DFT results

crystal & symmetry & theory & remark & result \\
\hline
MgCO3 & Pnma & PBE & - & total magnetic moment 0.00 μB/formula unit \\
WIrGe3 (tungsten iridium germanide) & P-4c2 & r2SCAN+rVV10 & the magnetic order is undecided & magnetic moment 0.61 μB/formula unit \\
BaIr2Ge2 & I4/mmm & r2SCAN & - & total magnetic moment per formula unit 0.00 μB \\
CaAu3Ni2 intermetallic & P6/mmm & PBEsol+SOC & - & total spin moment per formula unit 0.28 μB \\
Sr2MoO5 (strontium molybdenum oxide) & P1 & HSE06 & - & total spin moment 0.00 μB/formula unit \\
TiTaCo4Pt2 intermetallic & Pmm2 & PBEsol & another spin order may be lower & magnetic moment 2.52 μB per formula unit \\
Nb3VAu4 intermetallic & I4/mmm & PBEsol & another spin order may be lower & total spin moment 0.83 μB per formula unit \\
Cs4GaAlBi4 intermetallic & P2_1/m & r2SCAN & - & net magnetisation per formula unit 0.00 μ_B \\
Cd3As2S8 & P-4n2 & HSE06+D3 & - & magnetic moment 0.00 μB per formula unit \\
La2Ir3Be intermetallic & R-3m & PBE & - & magnetic moment 0.00 μB per formula unit \\
Rh2Co2Pb5 & Fmmm & PBE & - & magnetic moment 0.00 μB per formula unit \\
LaCoB (lanthanum cobalt boride) & P4/nmm & r2SCAN+rVV10 & - & total spin moment 0.40 μB/formula unit \\
ZnRuS4 (zinc ruthenium sulfide) & P2_1/c & HSE06 & - & total magnetic moment per formula unit 0.00 μB \\
Co3IrSi2 & Pmc21 & r2SCAN & - & total magnetic moment 0.00 μB per formula unit \\
chalcopyrite CuAlSe2 & - & r2SCAN & - & magnetic moment 0.00 μB per formula unit \\
Rh2Co3Al5 & P-6m2 & PBE & another spin order may be lower & magnetic moment 5.60 μB/formula unit \\
Mn3Si & Fm-3m & WC & doubtful & magnetic moment 1.15 μB per formula unit \\
KTiPBr & R3m & LDA & another spin order may be lower & net magnetic moment 0.99 μB per formula unit \\
Zn2InPN4 & Pmn21 & HSE06 & - & magnetic moment 0.00 μB/formula unit \\
Cd5ZnO6 (cadmium zinc oxide) & C2/m & r2SCAN & - & magnetic moment per formula unit 0.00 μB \\
Zn2Ge2As3P & C2 & HSE06 & - & total magnetic moment 0.00 μB per formula unit \\
Ho8Cr7O28(PO4) & I222 & r2SCAN+U & 4f moments left out & total spin moment per formula unit 7.00 μB \\
Li2CoO2 (lithium cobalt oxide) & Immm & r2SCAN & - & total spin moment per formula unit 0.00 μB \\
MgPdAuIn intermetallic & P4/nmm & PBE & - & total magnetic moment 0.00 μB per formula unit \\
U3VSb5 (uranium vanadium antimonide) & P6_3/mcm & PBE & - & total magnetic moment per formula unit 8.96 μB \\
Co3Pd intermetallic & R-3m & LDA (VWN) & - & magnetic moment 5.27 μB per formula unit \\
Re2Al3Ge (rhenium aluminum germanide) & Amm2 & r2SCAN & - & magnetic moment 0.67 μB per formula unit \\
RbLiZnO2 (rubidium lithium zinc oxide) & I-4m2 & r2SCAN+rVV10 & - & net magnetisation per formula unit 0.00 μ_B \\
Sr2Hg intermetallic & Pnma & r2SCAN & the magnetic order is undecided & net magnetic moment 0.27 μB per formula unit \\
LiBiCu2F8 & I422 & r2SCAN+U & - & magnetic moment 0.00 μB per formula unit \\
Sr3Ca2Ge2N6 & C2/c & HSE06 & - & magnetic moment 0.00 μB per formula unit \\
CsUO3F & P2_1/m & r2SCAN & - & magnetic moment per formula unit 0.00 μB \\